| Formula | Symmetry | Functional | Result |
|---|---|---|---|
| Ba2 Ga1 Mn1 Te5 | Cmc2_1, orthorhombic | r2SCAN+rVV10 | absolute value of the nuclear quadrupole coupling constant of gallium 13.3 MHz; highest Ga NQR frequency 7.17 MHz |
| As2 Bi1 Li1 O7 | C2, monoclinic | r²SCAN | absolute value of the nuclear quadrupole coupling constant of bismuth 142 MHz; highest Bi NQR frequency 23.5 MHz; As-site Vzz 15.4 ×10²¹ V/m²; EFG asymmetry (As) 0.19; absolute value of the nuclear quadrupole coupling constant of arsenic 116 MHz; highest As NQR frequency 58.2 MHz |
| O6 Pd1 Rh1 Te1 | P-31c, trigonal | r²SCAN | absolute value of the nuclear quadrupole coupling constant of oxygen 9.05 MHz; highest O NQR frequency 2.63 MHz |
| Zr6As2O | C2/m | r²SCAN | absolute value of the nuclear quadrupole coupling constant of oxygen 1.28 MHz; highest O NQR frequency 0.370 MHz |
| Cl4 Gd1 K1 | P-1, triclinic | r2SCAN+rVV10 | absolute value of the nuclear quadrupole coupling constant of gadolinium 301 MHz; highest Gd NQR frequency 166 MHz |
| CaLaAu2 | Amm2 | r²SCAN | absolute value of the nuclear quadrupole coupling constant of lanthanum 8.57 MHz; highest La NQR frequency 1.79 MHz |
| Al3 N1 Zr5 | P6_3/mcm, hexagonal | r²SCAN | absolute value of the nuclear quadrupole coupling constant of nitrogen 0.717 MHz; highest N NQR frequency 0.538 MHz |
| Fe4 Hf2 Sc1 Si4 | C2/m, monoclinic | r²SCAN | absolute value of the nuclear quadrupole coupling constant of hafnium 1237 MHz; highest Hf NQR frequency 261 MHz |